Calculated properties

compound  space group  case  theory  remark  result
Ge3V  Pm-3n, No. 223  -  DFT-PBEsol  doubtful  DOS spin polarization near EF -39.81 %
V2CN  P3m1  on the lattice of Nb2CN  DFT-PBEsol  doubtful  DOS spin polarization near EF 12.61 %; highest spin magnetic moment among all atomic sites 1.062 μB; ωp (basal plane) 2.948 eV; c-axis Drude plasma frequency 3.760 eV; basal-plane resistivity scaling figure of merit (ρ0λ) 13.94 10⁻¹⁶ Ω m²; ρλ along the c-axis 8.264 10⁻¹⁶ Ω m²
LaO6V2Y  P4/mmm, No. 123  -  DFT (r2SCAN)  not the ground state; doubtful  DOS spin polarization near EF 99.50 %; highest spin magnetic moment among all atomic sites 1.350 μB
Br4CuK2  P4/mmm, No. 123  -  DFT-PBEsol  -  DOS spin polarization near EF 11.87 %; polycrystalline shear modulus in the Voigt-Reuss-Hill approximation 6.73 GPa; E_Hill 16.80 GPa; elastic stiffness c11 21.14 GPa; elastic stiffness c12 4.23 GPa; elastic stiffness c13 6.97 GPa
CeH6La  R-3m, No. 166  +3% biaxial strain in the (11-20) plane, other dimensions held  DFT-PBE  -  DOS spin polarization near EF 99.03 %; highest spin magnetic moment among all atomic sites 0.956 μB; elastic strain energy 10.45 meV/atom; mean in-plane normal stress in the tension-positive convention 5.365 GPa